Calculated properties

* Cd6Se5Te (No. 1): PBEsol volume of the unit cell 309.1 Å³, number of formula units Z 1
* MnS35W18 (No. 156): r2SCAN+rVV10 volume of the unit cell 966.6 Å³, number of formula units Z 1, volume per atom 17.90 Å³
* FePa7 (No. 63): r2SCAN volume of the unit cell 743.4 Å³, number of atoms in the cell 32
* CuRh3Sc4 (No. 123): PBEsol volume of the unit cell (8 atoms) 130.9 Å³
* CuO6WZn2 (No. 1): r2SCAN+U volume of the unit cell 109.5 Å³, number of formula units Z 1
* Al5CoPd4 (No. 123): MACE-MPA-0 (machine-learned potential) volume of the unit cell (10 atoms) 137.9 Å³, volume per atom 13.79 Å³
* CuS3SrY (No. 63): MACE-MPA-0 (machine-learned potential) volume of the unit cell (Z = 4) 525.8 Å³
* AsPd5Pt (No. 123): LDA volume of the unit cell 105.0 Å³, number of formula units Z 1, volume per atom 15.00 Å³
* AlCuIrNb (No. 216): PBEsol volume of the unit cell (16 atoms) 230.9 Å³, volume per atom 14.43 Å³
* LaNi2Ru3 (No. 191): r2SCAN volume of the unit cell (Z = 1) 95.88 Å³
* SSe2Zn3 (No. 71): BEEF-vdW volume of the unit cell 227.3 Å³, number of atoms in the cell 12
* BaAgCuSb2 (P4/nmm): r2SCAN+D3(BJ) volume of the unit cell 246.5 Å³, number of atoms in the cell 10